Compound & Space group & Theory & Remark & top zone-centre optical mode [cm-1] \\
\hline
orthorhombic zinc metatitanate & Cmc2_1 & PET-MAD-S 1.6 (machine-learned potential) & without LO-TO splitting & 773 \\
orthorhombic Hf-Cu-Ag compound Hf6CuAg5 & Cmm2 & r²SCAN & without LO-TO splitting & 169 \\